CsRb2ScP2O8 in P-3m1 | PBEsol | unit-cell volume: 214.2 Å³ | number of formula units Z: 1
hexagonal GaS | LDA | unit-cell volume (8 atoms): 163.7 Å³ | volume per atom: 20.46 Å³
Co5Si in Cmmm | MACE-MPA-0 (machine-learned potential) | unit-cell volume (Z = 2): 128.7 Å³
YGe3 in Cmcm | MACE-MPA-0 (machine-learned potential) | unit-cell volume (Z = 4): 337.9 Å³